1. PtInGa in P4/nmm: DFT-PBEsol lowest ω_opt(Γ) (< 0 if imaginary) 73.40 cm⁻¹
2. Ca3Au2AgIn3 in P-62m, (10-10) face, 20.5-Å-thick slab: vdW-DF3-opt2 E_vac − EF 3.44 eV
3. Sn5As4S in I4/mmm: DFT-r2SCAN Fermi-level DOS including spin-orbit effects 0.39 per eV per atom
4. AgAlCl5 in C2/c: r2SCAN+rVV10 minimum aluminum–chlorine bond distance d_min 2.12 Å, minimum silver–chlorine bond distance d_min 2.42 Å
5. C18H8CuF4N2O4 in P-1: r2SCAN+rVV10 rate of change of the band gap with pressure 0.8 meV/GPa, computed derivative of the band gap with respect to ln V -0.01 eV, computed aV (lowest direct gap) 0.01 eV, hydrostatic bulk modulus 15.1 GPa
6. InSn4Bi in C2/m: DFT-r2SCAN modulus of elasticity in shear 6.8 GPa, Young's modulus E 19.1 GPa, Poisson coefficient 0.41, volumetric mass density 7.79 g/cm³, hydrostatic bulk modulus 27.6 GPa, universal anisotropy index (5G_V/GR + KV/KR − 6) 6.2
7. NbSn2 in Fddd: DFT-r2SCAN (1/ρ)(dρ/dT) at 300 K 0.34 % per K, specific electrical resistance at 77 K 30 uOhm cm, ρ_wire (8 nm, 300 K, best of three axes) 130 uOhm cm, current-weighted carrier mean free path ℓ (300 K) 2.3 nm, τ_Drude (300 K) 3.5 fs, κe (Wiedemann–Franz, 300 K) 5.6 W/(m·K)
8. amorphous Sc0.6Ga0.4O1.5 on 4H-SiC: r2SCAN with hybrid band edges (remark: a learned potential made the glass) valence band offset (hole barrier) 2.172 eV